{"compound": "ZnLaPO", "space_group": "P4/nmm", "system": "(103) face", "method": "r2SCAN+rVV10", "remark": "may be polar", "specific surface energy [J/m2]": 1.1}
{"compound": "Nb₂Ti", "space_group": "P2₁/m", "system": "(101) face", "method": "r2SCAN+rVV10", "specific surface energy [J/m2]": 2.6}
{"compound": "WSb₂S", "space_group": "C2/m", "system": "(110) face, slab thickness = 6.3 Å", "method": "r2SCAN+SOC", "remark": "doubtful: it includes the strain energy of another functional's geometry", "specific surface energy [J/m2]": 0.9}
{"compound": "Pd₂IrMg₃Y₃", "space_group": "P6̄2m", "system": "(101̄0) face, terminated by Y over Pd", "method": "r2SCAN", "specific surface energy [J/m2]": 1.2}